Calculated properties

amorphous Pb50Bi30Te20 oxide by r2SCAN+rVV10 (remark: a learned potential made the glass) -> electronic dielectric constant 5.06, static dielectric constant 23.8
monoclinic TbNbO4 (space group C2/c) by r²SCAN -> elastic constant (C44) 59.2 GPa, elastic constant (C55) 82.6 GPa, elastic constant (C66) 55.2 GPa, elastic constant (C15) 30.0 GPa, elastic constant (C25) -1.3 GPa, elastic constant (C35) -25.9 GPa